compound & symmetry & case & expt. & method & remark & result \\
\hline
Ag/CdS(0001) contact & - & - & Ag on CdS: Schottky barrier for electrons = 0.58 eV (298 K, vacuum-cleaved surface, capacitance intercept) & r2SCAN with HSE06 band edges & this method failed a lab check: a barrier's change between two contacts on one III–V crystal; this method failed a lab check: a barrier's change between two nitrides or other such compounds on Si or Ge & electron barrier 0.239 eV; hole barrier 1.92 eV \\
monoclinic Al4 Ca1 O7 & No. 15 & native Al interstitial (Al$_{\mathrm{i}}$) & - & DD-RSH-CAM & - & transition level above valence band (+3/+1) 5.88 eV; transition level below conduction band (+3/+1) 2.40 eV \\
Fe2Pd3Zn & Cmmm & - & - & r²SCAN & - & bulk modulus 166 GPa \\
Pu2Os3Si & R-3m & - & - & r²SCAN & - & plasma frequency 3.38 eV; rms Fermi velocity 2.24 ×10⁵ m/s; resistivity times mean free path 11.4 ×10⁻¹⁶ Ω m²; lowest plasma frequency 3.13 eV; highest plasma frequency 3.85 eV; resistivity times mean free path along best axis 9.07 ×10⁻¹⁶ Ω m² \\
orthorhombic Ag2 Ca1 Ge1 Se4 & No. 23 & - & - & r2SCAN + spin-orbit coupling & The undoped crystal's own electrons and holes change the coefficient by 10 μV/K or more up to 10¹⁸ per cm³ at 300 K, up to 10¹⁹ at 600 K and up to 10¹⁹ at 900 K, and the second set's often at heavier doping and lower temperature too. Those values hang on the gap, and on giving electrons and holes the same relaxation time. r2SCAN usually makes a gap too narrow. HSE06 gives these bands a gap of 0.63 eV & undoped conductivity over relaxation time (c, 300 K) 0.034 ×10¹⁸ per Ω m s; undoped conductivity over relaxation time (c, 600 K) 0.62 ×10¹⁸ per Ω m s; undoped conductivity over relaxation time (c, 900 K) 2.1 ×10¹⁸ per Ω m s \\
monoclinic C$_{3}$H$_{3}$N$_{3}$O$_{2}$ & No. 14 & - & - & r2SCAN+rVV10 & - & hole mass (at 9° from a) 2.4 m_e; hole mass (along b) 4.4 m_e; hole mass (at 9° from the normal to the ab plane) 4.6 m_e \\
tetragonal Ga2 Se2 Te1 & No. 109 & neutral Te vacancy (V$_{\mathrm{Te}}$), Te-rich & - & r2SCAN+rVV10 & - & defect formation energy 2.2 eV \\
Al3N2As & Cmc21 & +2.25% biaxial strain in the (001) plane & - & LDA & - & calculated smallest direct gap 1.939 eV \\